Computed values

| Formula | Space group | System | Theory | Result | experimental value |
|---|---|---|---|---|---|
| ScMg3Cu4 | Im-3m | - | DFT-r2SCAN | formation energy -0.06 eV/atom | - |
| tetragonal BaTiO<sub>3</sub> | - | ε<sub>biax</sub> = +1.5% in the (100) plane, all other strains zero | DFT-PBEsol | computed energy gap 1.79 eV | unstrained BaTiO3 (P4mm): band gap = 3.15 eV |
| (100) Cs<sub>3</sub>Cu<sub>4</sub>Se<sub>4</sub> surface | P2/m | - | DFT-PBE | specific surface energy 0.18 J m-2 | - |
| NaZnN | P6<sub>3</sub>/mmc | - | DFT-r2SCAN | formation energy -0.11 eV/atom | - |